- hexagonal diamond Si (space group P63/mmc): r²SCAN unit cell volume (4 atoms) 80.46 Å³
- Mo2CrP (space group I-42m): PBE unit-cell volume 440.3 Å³, number of atoms in the cell 32